We ran r2SCAN+rVV10 on ordered Ba0.75Sr0.25Cl2 (I4/mmm, #139) and found that its formation energy per atom is -3.0 eV/atom.